{"formula": "2H-SnS2", "sg": "P-3m1, No. 164", "case": "nanosheet, 2-layer-thick film", "xc": "SevenNet-0+D3(BJ) (machine-learned potential)", "cleavage energy [J/m²]": 0.29}
{"formula": "ordered SnS1.75Se0.25", "sg": "Pm, No. 6", "case": "nanosheet, 2-layer-thick film", "xc": "PET-MAD-S 1.6+D3(BJ) (machine-learned potential)", "cleavage energy [J/m²]": 0.31}
{"formula": "TaSe2", "sg": "P6_3/mmc, No. 194", "case": "nanosheet, 3-layer-thick film", "xc": "PBE+D3(BJ)", "cleavage energy [J/m²]": 0.57}
{"formula": "HfZrS4", "sg": "C2/m", "case": "sheet, 2 layers", "xc": "PET-OMAD-S+D3(BJ) (machine-learned potential)", "cleavage energy [J/m²]": 0.71}
{"formula": "MoSTe", "sg": "R3m, No. 160", "case": "nanosheet, 2-layer-thick film", "xc": "r2SCAN+D3(BJ)", "cleavage energy [J/m²]": 0.64}
{"formula": "ordered Ga0.5Al0.5Te", "sg": "P3m1, No. 156", "case": "nanosheet, 3-layer-thick film", "xc": "PBE+D3(BJ)", "cleavage energy [J/m²]": 0.30}
{"formula": "CaAsTe3", "sg": "R-3, No. 148", "case": "nanosheet, number of layers: 1", "xc": "r2SCAN+D4", "cleavage energy [J/m²]": 0.19}
{"formula": "MoTeSe", "sg": "C2/m, No. 12", "case": "nanosheet, number of layers: 1", "xc": "r2SCAN+D3(BJ)", "cleavage energy [J/m²]": 0.42}
{"formula": "ordered SnS0.5Se1.5", "sg": "P2_1/m, No. 11", "case": "nanosheet, 3-layer-thick film", "xc": "r2SCAN+D3(BJ)", "cleavage energy [J/m²]": 0.30}
{"formula": "PbO", "sg": "Pmn2_1, No. 31", "case": "nanosheet, 4-layer-thick film", "xc": "vdW-DF2", "cleavage energy [J/m²]": 0.28}
{"formula": "NiSO", "sg": "R3m", "case": "sheet, 1 layer", "xc": "DFT-LDA", "cleavage energy [J/m²]": 0.56}
{"formula": "alpha-SnO", "sg": "P4/nmm", "case": "sheet, 2 layers", "xc": "PBE+D3(BJ)", "cleavage energy [J/m²]": 0.58}
{"formula": "ordered WS1.5Se0.5", "sg": "Cm, No. 8", "case": "nanosheet, 2-layer-thick film", "xc": "PBE+D3(BJ)", "cleavage energy [J/m²]": 0.59}
{"formula": "ordered GaTe0.5Se0.5", "sg": "P6_3mc, No. 186", "case": "nanosheet, number of layers: 1", "xc": "r2SCAN+D3(BJ)", "cleavage energy [J/m²]": 0.26}
{"formula": "2H-MoTe2", "sg": "P6_3/mmc, No. 194", "case": "nanosheet, 2-layer-thick film", "xc": "rev-vdW-DF2", "cleavage energy [J/m²]": 0.35}
{"formula": "Sb2SeTe2", "sg": "R3m", "case": "sheet, 2 layers", "xc": "PBE+D3(BJ)", "cleavage energy [J/m²]": 0.51}
{"formula": "HfNCl", "sg": "Pmmn", "case": "sheet, 2 layers", "xc": "optB88-vdW", "cleavage energy [J/m²]": 0.33}
{"formula": "Y2GeI2", "sg": "R-3m, No. 166", "case": "nanosheet, number of layers: 1", "xc": "r2SCAN+rVV10", "cleavage energy [J/m²]": 0.22}
{"formula": "Mg2CaCl6", "sg": "C2/m", "case": "sheet, 1 layer", "xc": "r2SCAN+D3(BJ)", "cleavage energy [J/m²]": 0.19}
{"formula": "WMoSe2Te2", "sg": "Pmn21", "case": "sheet, 2 layers", "xc": "r2SCAN+D3(BJ)", "cleavage energy [J/m²]": 0.47}
{"formula": "LiC12", "sg": "P6/mmm", "case": "sheet, 1 layer", "xc": "DFT-LDA", "cleavage energy [J/m²]": 0.21}
{"formula": "monoclinic InSe", "sg": "C2/m, No. 12", "case": "nanosheet, number of layers: 1", "xc": "MACE-MPA-0+D3(BJ) (machine-learned potential)", "cleavage energy [J/m²]": 0.48}
{"formula": "WMoTe4", "sg": "Pmn21", "case": "sheet, 3 layers", "xc": "PBE+D3(BJ)", "cleavage energy [J/m²]": 0.60}
{"formula": "WTeS", "sg": "C2/m", "case": "sheet, 2 layers", "xc": "PBE+D3(BJ)", "cleavage energy [J/m²]": 0.56}